stannite Cu2HgSiTe4 (I-42m), P on Si's site, in the growth that favours it most; r2SCAN+rVV10 with HSE06 band edges; defect formation energy at mid-gap 1.46 eV
La3CuSiSe7 (P6_3), phosphorus atom occupying a silicon lattice site (P(Si)), under the most favorable growth conditions for the defect; r2SCAN+rVV10 with HSE06 band edges (remark: further charges may be stable); defect formation energy at mid-gap 0.42 eV
Si2(CN2)N2 (Aea2), interstitial silicon (Si(i)), host decomposition products as atomic reservoirs; r2SCAN with HSE06 band edges (remark: further charges may be stable); defect formation energy at mid-gap 6.60 eV
Rb2Pt3S4 (Fmmm), Pt vacancy, site 8e at 0.25 0.25 0, in the growth that favours it most; r2SCAN+rVV10 with HSE06 band edges (remark: further charges may be stable); defect formation energy at mid-gap 1.17 eV
MgB2C2 (Cmce), C vacancy, site 8f at 0 0.08 0.77, in the growth that favours it most; r2SCAN with HSE06 band edges (remark: further charges may be stable); defect formation energy at mid-gap 3.42 eV
orthorhombic perovskite KCaF3, sulfur atom occupying a fluorine lattice site (S(F)), position 8d, fractional coordinates 0.21, 0.54, 0.71, growth limit with the lowest E_form for this defect; r2SCAN with HSE06 band edges (remark: further charges may be stable); defect formation energy at mid-gap 2.59 eV
Mg3ZnO4 (Pm-3m), interstitial Zn, in the growth that favours it most; r2SCAN with HSE06 band edges (remark: further charges may be stable); defect formation energy at mid-gap 5.85 eV
beta-Y2Si2O7 (C2/m), nitrogen atom occupying an oxygen lattice site (N(O)), Wyckoff position 2c at (0, 0, 0.5), growth conditions giving the defect its lowest formation energy; r2SCAN with HSE06 band edges; defect formation energy at mid-gap 1.71 eV
ordered Ga0.5Al0.5Sb (P-4m2), magnesium atom occupying a gallium lattice site (Mg(Ga)), under the most favorable growth conditions for the defect; r2SCAN+rVV10 with HSE06 band edges; defect formation energy at mid-gap 0.31 eV
Ba4La3F17 (P1), interstitial La, in the growth that favours it most; r2SCAN with HSE06 band edges; defect formation energy at mid-gap -1.76 eV
ordered AlSb0.25As0.75 (P-43m), interstitial arsenic (As(i)), under the most favorable growth conditions for the defect; r2SCAN+rVV10 with HSE06 band edges; defect formation energy at mid-gap 3.59 eV
BiTeI (P2_1/m), nitrogen atom occupying a tellurium lattice site (N(Te)), host decomposition products as atomic reservoirs; r2SCAN+rVV10 with HSE06 band edges (remark: further charges may be stable); defect formation energy at mid-gap 2.97 eV
Al2BiSb (I-42d), interstitial antimony (Sb(i)), under the most favorable growth conditions for the defect; r2SCAN+rVV10 with HSE06 band edges (remark: further charges may be stable); defect formation energy at mid-gap 3.32 eV
BaMg5As4 (P-3m1), neodymium atom occupying a barium lattice site (Nd(Ba)), under the most favorable growth conditions for the defect; r2SCAN with HSE06 band edges; defect formation energy at mid-gap -0.14 eV
MoSeS (P-3m1), rhenium atom occupying a molybdenum lattice site (Re(Mo)), under the most favorable growth conditions for the defect; r2SCAN+rVV10 with HSE06 band edges; defect formation energy at mid-gap 0.76 eV
Ag2SnTe2S (Cmc2_1), sulfur monovacancy (V(S)), under the most favorable growth conditions for the defect; r2SCAN+rVV10 with HSE06 band edges (remark: further charges may be stable); defect formation energy at mid-gap 1.09 eV